Simulation summary

compound; space group; functional; result
MgAl; P4/mmm, no. 123; r2SCAN; "London penetration depth without defects in r2SCAN, with any correction for spin-orbit coupling 25 nm; coherence length without defects in r2SCAN, with any correction for spin-orbit coupling 2316 nm; product of λ and the phonons' mean square energy in r2SCAN, with any correction for spin-orbit coupling 257 meV²; logarithmic mean energy of the phonons that couple in r2SCAN, with any correction for spin-orbit coupling 22.0 meV"
YSc4O; Cmcm, no. 63; r2SCAN; "London penetration depth without defects in r2SCAN, with any correction for spin-orbit coupling 105 nm; coherence length without defects in r2SCAN, with any correction for spin-orbit coupling 331 nm; product of λ and the phonons' mean square energy in r2SCAN, with any correction for spin-orbit coupling 180 meV²; logarithmic mean energy of the phonons that couple 15.7 meV"